1. anhydrite (anhydrous calcium sulfate) (Cmcm): r²SCAN number of 3p electrons per sulfur atom in filled states 1.2, occupied S 3p band center relative to the valence band maximum -6.09 eV, number of 2p electrons per oxygen atom in filled states 5.0, occupied O 2p band center relative to the valence band maximum -2.78 eV